DFT results

- SmSbTe (space group #129): DFT (PBEsol) volume of the unit cell (Z = 2) 169.9 Å³
- HfZrO4 (space group #166): r2SCAN meta-GGA volume of the unit cell (hexagonal axes) 194.6 Å³, number of atoms in the cell 18, volume per atom 10.81 Å³
- Al5GaAs6 (space group #8): GFN1-xTB (tight binding) cell volume (Z = 2) 529.2 Å³, volume per atom 22.05 Å³
- ZnCd5Se6 (space group C2): DFT (PBEsol) cell volume V 576.8 Å³, number of atoms in the cell 24, volume per atom 24.03 Å³
- GaIn3N4 (space group #121): vdW-DF3-opt1 cell volume V 231.0 Å³, number of formula units Z 2
- GaIn5N6 (space group #157): PET-OMAD-S (machine-learned potential) volume of the conventional unit cell (Z = 1) 177.2 Å³
- NaCl-type tin monophosphide: DFT (PBE) unit-cell volume 174.7 Å³, number of formula units Z 4
- CaC2N2Se2 (space group #15): r2SCAN meta-GGA cell volume 529.7 Å³, number of formula units Z 4
- PdPt (space group #59): HISS unit-cell volume 59.42 Å³, number of atoms in the cell 4, volume per atom 14.86 Å³
- ZrHf3Ge2 (space group #42): r2SCAN meta-GGA unit cell volume 465.8 Å³, number of formula units Z 4
- In4RhMgLa (space group #123): DFT (PBE) unit-cell volume 171.7 Å³, number of atoms in the cell 7
- Cu3K3As2 (space group #166): r2SCAN+rVV10 cell volume (hexagonal axes) 571.7 Å³, number of atoms in the cell 24, volume per atom 23.82 Å³
- molybdenum(V) sulfide (space group #1): r2SCAN meta-GGA cell volume (56 atoms) 1177 Å³
- HgAg2SiSeS3 (space group #31): r2SCAN+rVV10 cell volume V 362.6 Å³, number of formula units Z 2
- scandium tantalate (space group #7): DFT (PBEsol) conventional cell volume (Z = 2) 128.7 Å³
- TiZrS4 (space group C2/c): rev-vdW-DF2 unit cell volume 494.4 Å³, number of atoms in the cell 24, volume per atom 20.60 Å³
- LuSi (space group Cmcm): HSEsol unit-cell volume 157.0 Å³, number of formula units Z 4, volume per atom 19.62 Å³
- silver metaborate (space group #12): rev-vdW-DF2 unit-cell volume 198.3 Å³, number of atoms in the cell 16
- TiLa2N2S2 (space group #139): HSE06 hybrid DFT conventional cell volume (14 atoms) 243.1 Å³
- D022 titanium trialuminide: PBE+SOC unit-cell volume (Z = 2) 127.4 Å³
- Al2Mg2Ca (space group #139): r2SCAN meta-GGA unit cell volume (10 atoms) 241.1 Å³, volume per atom 24.11 Å³
- Ti4HfC4 (space group I4/m): GFN1-xTB (tight binding) conventional cell volume (Z = 2) 205.0 Å³, volume per atom 11.39 Å³
- Ta2ScLuO8 (space group #3): r2SCAN meta-GGA volume of the conventional unit cell 144.4 Å³, number of atoms in the cell 12, volume per atom 12.03 Å³
- FeZnCdPrO6 (space group #4): r2SCAN meta-GGA unit-cell volume (Z = 2) 223.2 Å³
- CaCu2Al (space group P63/mmc): DFT (PBEsol) unit cell volume 150.0 Å³, number of atoms in the cell 8
- HgNaPS4 (space group #82): r2SCAN+rVV10 conventional cell volume (Z = 2) 366.1 Å³
- Pb3S2Se (space group C2/c): DFT (PBEsol) volume of the unit cell 638.9 Å³, number of formula units Z 4
- Cr5Te6Se2 (space group #12): DFT (PBEsol) volume of the conventional unit cell 599.1 Å³, number of formula units Z 2
- Be2CdMgS4 (space group #156): SevenNet-l3i5+D3(BJ) (machine-learned potential) unit-cell volume (8 atoms) 147.4 Å³
- Pt5Zn3V (space group #44): MACE-MPA-0 (machine-learned potential) unit-cell volume (Z = 2) 266.9 Å³
- FeCo (space group #65): DFT (PBEsol) unit cell volume (4 atoms) 43.74 Å³
- HfCu2BeTe4 (space group #82): DFT (PBEsol) conventional cell volume (16 atoms) 420.0 Å³, volume per atom 26.25 Å³